First-principles data

DFT-PBEsol predicts that Zn2PdAg3Ca4 (space group C2, no. 5) has a unit cell volume of 448.1 Å³, a number of atoms in the cell of 20 and a volume per atom of 22.40 Å³. r2SCAN+rVV10 gives GeNb2O6 (space group Cc, no. 9) a unit cell volume of 452.5 Å³ and a number of formula units Z of 4. EAM (force field) gives Al6PtCu (space group P4/mmm, no. 123) a unit cell volume (8 atoms) of 121.9 Å³ and a volume per atom of 15.23 Å³. DFT-r2SCAN gives Na2CuSe2O8 (space group P-1, no. 2) a unit cell volume (Z = 1) of 186.2 Å³. DFT-r2SCAN gives Mn3Pt5 (space group Cmmm) a unit cell volume of 237.6 Å³, a number of formula units Z of 2 and a volume per atom of 14.85 Å³. DFT-r2SCAN predicts that W3ZrN4 (space group Pm-3m, no. 221) has a unit cell volume of 84.72 Å³ and a number of formula units Z of 1. DFT-r2SCAN gives Ti4InN5 (space group P2/m, no. 10) a unit cell volume of 943.2 Å³ and a number of formula units Z of 8. DFT-HSE06 predicts that Na2BiInTe4 (space group P2/m) has a unit cell volume (8 atoms) of 252.5 Å³. r2SCAN+U gives FeF2 (space group Imma) a unit cell volume (12 atoms) of 223.7 Å³. DFT-r2SCAN predicts that Ir2Ba7O13 (space group P1, no. 1) has a unit cell volume of 402.4 Å³, a number of formula units Z of 1 and a volume per atom of 18.29 Å³. DFT-PBEsol gives Tl2Na8Cl3F5Br2 (space group Pm, no. 6) a unit cell volume (Z = 1) of 400.6 Å³. SCAN gives BaLi2AsP (space group I4mm, no. 107) a unit cell volume of 211.6 Å³, a number of atoms in the cell of 10 and a volume per atom of 21.16 Å³.